Calculated properties

With DFT-PBEsol, we obtain for As1 Mg1 Pt1 (space group F-43m) a unit cell volume (Z = 4) of 220.9 Å³.
Calculations on K2 Mo1 O6 Te1 (space group R3m) with DFT-r2SCAN yield a unit cell volume (hexagonal axes, Z = 3) of 465.6 Å³.